First-principles data

DFT (PBEsol) predicts that W4Nb3 [R-3m, #166] has a cell volume (hexagonal axes) of 342.6 Å³ and a number of formula units Z of 3. DFT (PBEsol) predicts that Sc4Ir3 [R-3m] has a cell volume (hexagonal axes) of 381.7 Å³ and a number of atoms in the cell of 21. r2SCAN meta-GGA gives AlZr3Ge2Si3 [Fdd2, #43] a conventional cell volume (Z = 8) of 1259 Å³. r2SCAN meta-GGA predicts that VBaSe4 [Pc, #7] has a cell volume V of 1886 Å³ and a number of atoms in the cell of 72.